Computed values

Calculations on the (110) surface of C15 ZrFe2 in Fd-3m with DFT-r2SCAN yield a γ_surf of 2.48 J/m2.
Calculations on the CaRuB (101) surface in P4/nmm (10.6 Å film) with r2SCAN+SOC yield a γ_surf of 1.24 J/m2.